{"formula": "NaTlS", "sg": "P3m1", "xc": "LDA", "cell volume [Å³]": 73.92, "number of atoms in the cell": 3}
{"formula": "YIn2ScN4", "sg": "R3m, No. 160", "xc": "PBEsol", "cell volume (hexagonal axes, 24 atoms) [Å³]": 302.4}
{"formula": "Sr2Mn3As2O2", "sg": "I4/mmm", "xc": "PBEsol", "unit cell volume (18 atoms) [Å³]": 280.1, "volume per atom [Å³]": 15.56}
{"formula": "Mg2Ge", "sg": "P-62m", "xc": "vdW-DF2", "cell volume V [Å³]": 191.5, "number of formula units Z": 3}
{"formula": "CdBeSSe", "sg": "Pmc21, No. 26", "xc": "MS0", "unit-cell volume [Å³]": 166.5, "number of formula units Z": 2}
{"formula": "Cd3SrO4", "sg": "Imm2, No. 44", "xc": "r2SCAN", "unit cell volume (16 atoms) [Å³]": 262.7, "volume per atom [Å³]": 16.42}
{"formula": "TlLa2NaSe2S2", "sg": "P2/m, No. 10", "xc": "PBEsol", "unit cell volume [Å³]": 227.3, "number of formula units Z": 1, "volume per atom [Å³]": 28.42}
{"formula": "Ti3C", "sg": "R-3c, No. 167", "xc": "PBEsol+U", "unit cell volume (hexagonal axes, Z = 6) [Å³]": 357.8, "volume per atom [Å³]": 14.91}
{"formula": "Al12AgNiRh2", "sg": "I4/mmm, No. 139", "xc": "r2SCAN", "volume of the unit cell (32 atoms) [Å³]": 478.2, "volume per atom [Å³]": 14.94}
{"formula": "Co5Li", "sg": "C2/m, No. 12", "xc": "PBE", "volume of the unit cell [Å³]": 131.5, "number of formula units Z": 2}
{"formula": "ScAlB4", "sg": "Pbam", "xc": "r2SCAN", "unit cell volume [Å³]": 223.9, "number of formula units Z": 4}
{"formula": "SnIn2MgO6", "sg": "R3, No. 146", "xc": "HSE06", "volume of the conventional unit cell (hexagonal axes) [Å³]": 358.1, "number of atoms in the cell": 30}
{"formula": "β-tridymite SiO2", "sg": "P63/mmc", "xc": "SevenNet-0 (machine-learned potential)", "unit cell volume (Z = 4) [Å³]": 207.4, "volume per atom [Å³]": 17.29}
{"formula": "Nb6BaO7", "sg": "Cmmm, No. 65", "xc": "r2SCAN", "unit cell volume (Z = 2) [Å³]": 367.9}
{"formula": "In3Cu2Ba", "sg": "P6/mmm, No. 191", "xc": "r2SCAN", "unit cell volume [Å³]": 138.8, "number of formula units Z": 1}
{"formula": "CrMo2", "sg": "Cmcm, No. 63", "xc": "r2SCAN", "unit cell volume (12 atoms) [Å³]": 173.9}
{"formula": "Ga5RhU", "sg": "P4/mmm, No. 123", "xc": "LDA", "unit-cell volume (Z = 1) [Å³]": 118.2}
{"formula": "MoCu2O4", "sg": "I41/amd, No. 141", "xc": "PBE", "unit cell volume (Z = 4) [Å³]": 444.4}
{"formula": "InSe", "sg": "Pnma", "xc": "r2SCAN+rVV10", "volume of the conventional unit cell [Å³]": 468.6, "number of atoms in the cell": 16}
{"formula": "AlCuCr", "sg": "I4mm, No. 107", "xc": "r2SCAN", "remark": "not the ground state; doubtful", "volume of the unit cell (Z = 2) [Å³]": 74.05}
{"formula": "TcMn2Sr3O9", "sg": "P-3m1, No. 164", "xc": "r2SCAN+U", "unit cell volume (15 atoms) [Å³]": 177.4, "volume per atom [Å³]": 11.83}
{"formula": "ZnAuPt2", "sg": "P4/mmm, No. 123", "xc": "PBEsol", "cell volume V [Å³]": 60.24, "number of formula units Z": 1}
{"formula": "ZnIrF6", "sg": "R-3", "xc": "HSE06", "cell volume (hexagonal axes, Z = 3) [Å³]": 317.8}
{"formula": "InTe", "sg": "P-6m2, No. 187", "xc": "PBE+D3(BJ)", "cell volume (Z = 4) [Å³]": 281.5}
{"formula": "AuAg2Pd6Mg3", "sg": "C2/m, No. 12", "xc": "r2SCAN", "unit cell volume [Å³]": 379.7, "number of atoms in the cell": 24}
{"formula": "ZrSiN2", "sg": "P4/mmm, No. 123", "xc": "PBEsol", "unit-cell volume (Z = 1) [Å³]": 44.49}
{"formula": "Mo2La2C3", "sg": "C2/m, No. 12", "xc": "r2SCAN", "conventional cell volume [Å³]": 231.7, "number of formula units Z": 2}
{"formula": "HfMoS2TeSe", "sg": "Imm2", "xc": "PBEsol", "unit-cell volume [Å³]": 529.7, "number of formula units Z": 4}
{"formula": "Al2PtLi2", "sg": "R-3m, No. 166", "xc": "r2SCAN", "cell volume (hexagonal axes, 15 atoms) [Å³]": 214.5}
{"formula": "21R-SiC", "sg": "R3m", "xc": "r2SCAN", "cell volume V (hexagonal axes, 42 atoms) [Å³]": 434.0}
{"formula": "YAl3C3", "sg": "P-31m", "xc": "r2SCAN", "unit cell volume (14 atoms) [Å³]": 186.2}
{"formula": "In2Rh8TiHf5", "sg": "P2/m, No. 10", "xc": "PBEsol", "unit cell volume (16 atoms) [Å³]": 264.5}